1. Nb4AuC2S (space group P-6m2): r²SCAN absorption of a small sphere in water (400 to 700 nm) 15 μm²/μm³, absorption of a small sphere in water (700 to 1350 nm) 3.9 μm²/μm³
2. triclinic Li₂CaZrCl₈ (space group #2): r²SCAN+rVV10 shifted to the HSE06 gap onset of direct absorption at 1 per μm 4.60 eV, calculated onset above band gap 0.20 eV, onset of direct absorption at 10 per μm 5.00 eV, direct absorption at 589 nm 0.00 per μm, efficiency of an ideal solar cell 0.5 μm thick by direct absorption 0.0 %
3. monoclinic Ca₂BiF (space group #14), Biᵢ center, in the growth environment that most promotes this defect: r²SCAN+rVV10 with HSE06 band edges formation energy with Fermi level at valence band top (charge +3) 1.58 eV, formation energy with Fermi level at valence band top (charge +2) 1.45 eV, formation energy with Fermi level at valence band top (charge +1) 1.49 eV, formation energy with Fermi level at valence band top (charge 0) 2.08 eV, formation energy with Fermi level at valence band top (charge -1) 2.68 eV
4. Mo (space group Im-3m): r²SCAN permittivity at 633 nm (ε1) 3.9, permittivity at 633 nm (ε2) 33
5. hexagonal FeIr₅ (space group #189): r²SCAN volume 13.9 Å³ per atom
6. Zr5Sn3 (space group P63/mcm): r²SCAN bulk modulus 111 GPa
7. Ni6RhPt3 (space group P21/m): r²SCAN field gradient Vzz (Rh) -1.16 ×10²¹ V/m²
8. fluorite-type BaBr2 (space group Fm-3m): HSE06+BSE binding energy of the lowest direct exciton 0.633 eV, refractive index at 589 nm with excitons 1.984 [measured: BaBr2 (Pnma): refractive index 1.75 (at 589 nm, 298 K)]
9. triclinic Rb₂Sb₂OSe₃ (space group #1): mTASK (remark: doubtful) hole mass (harmonic mean over directions) 5.151 m_e
10. film of rubidium bromide (100) on molybdenum diselenide (0001): r²SCAN+rVV10 with HSE06 band edges valence offset (film less substrate) -1.19 eV, conduction offset (film less substrate) 2.77 eV
11. glassy (TiO₂)₀.₅₄(SiO₂)₀.₄₆: r²SCAN with HSE06's shift (remark: a learned potential made the glass) calculated Tauc gap 4.420 eV, refractive index at 633 nm 1.875
12. CoFe8Pt3 (space group P2/m): PBEsol+DMFT largest lasting moment of a d shell in the paramagnet 2.116 μB, largest instantaneous moment of a d shell 2.552 μB
13. cubic RhPSe (space group #198): HSEsol+SOC lowest optical phonon at the zone centre (negative if imaginary) 151.4 cm⁻¹
14. cubic Ba₂MgTeO₆ (space group #225): r²SCAN shear modulus 80 GPa, Young's modulus 198 GPa
15. cubic Ba₂SmOsO₆ (space group #225): r²SCAN (remark: has imaginary modes) most imaginary phonon frequency -49 cm-1, highest phonon frequency 804 cm-1
16. hexagonal NaGaAsH (space group #186): SevenNet-l3i5 (machine-learned potential) bulk modulus 33 GPa
17. Sr2FeTaO6 (space group P21/c): r²SCAN+U mean Bader basin volume (Sr) 15.8 Å³, mean Bader basin volume (Fe) 7.4 Å³, mean Bader basin volume (Ta) 8.8 Å³, mean Bader basin volume (O) 12.9 Å³
18. monoclinic Ba₃Ce₂ZrAs₆ (space group #12): r²SCAN+rVV10 nearest neighbours (Zr–As) 2.82 Å, nearest neighbours (Ce–As) 2.93 Å, nearest neighbours (Ba–As) 3.27 Å
19. tetragonal MgIr₂Si (space group #123): r²SCAN formation energy -0.63 eV per atom
20. Li4ScOsO6 (space group C2): r²SCAN gap slope with pressure -15.2 meV/GPa, calculated gap slope with log volume 1.52 eV, calculated least direct gap slope with log volume 1.46 eV, log moment slope with log volume 0.05, hydrostatic bulk modulus 99.8 GPa
21. triclinic Mg₂ZnIn₂Se₆ (space group #1): LDA+U hole mass (harmonic mean over directions) 0.370 m_e
22. orthorhombic Ba₂YGaS₅ (space group #36): r²SCAN+rVV10 gap slope with pressure -24.4 meV/GPa, calculated gap slope with log volume 1.13 eV, calculated least direct gap slope with log volume 1.13 eV, hydrostatic bulk modulus 46.3 GPa
23. BaYAgSe3 (space group Cmcm), Ba vacancy: r²SCAN+rVV10 with HSE06 band edges (remark: further charges may be stable) unpaired electrons (charge -1) 1, unpaired electrons (charge -2) 0.00
24. orthorhombic BeHg₂Te₃ (space group #36): HSE calculated band gap 1.18 eV
25. tetragonal Ba₂MgPt₃Sb₄ (space group #115): r²SCAN+rVV10 electrons per atom (filled shells, Sb 5p) 3.9, band centre from the Fermi level (filled shells, Sb 5p) -3.39 eV
26. trigonal Ba₂Bi₂Se₅ (space group #164): r²SCAN+rVV10 hydrostatic bulk modulus 36.2 GPa
27. amorphous SnO2, holes trapped by the film itself, mean over sites: r²SCAN (remark: the same calculation in HSE06 failed its lab check; a learned potential made the glass) transition level above valence band (+2/+1) 0.64 eV, transition level above valence band (+1/0) 0.17 eV, transition level above valence band (+2/0) 0.40 eV
28. monoclinic Sc₅HfN₅ (010) (space group #12): r²SCAN work function 2.31 eV
29. orthorhombic V₃SiB₄ (space group #47): r²SCAN plasma frequency 3.28 eV, rms Fermi velocity 2.96 ×10⁵ m/s, resistivity times mean free path 14.9 ×10⁻¹⁶ Ω m², lowest plasma frequency 2.43 eV, highest plasma frequency 4.04 eV, resistivity times mean free path along best axis 10.2 ×10⁻¹⁶ Ω m²
30. orthorhombic BaMgF₄ (barium magnesium fluoride) (space group #36): r²SCAN0 static dielectric constant 10.2 [measured: BaMgF4 (Cmc21): static permittivity 10 (film)]
31. tetragonal Sc₆HfAl (space group #123): r²SCAN electrons outside the atoms per formula unit 0.48
32. tetragonal SrCu₆Sn₂ (space group #123): r²SCAN formation energy -0.11 eV per atom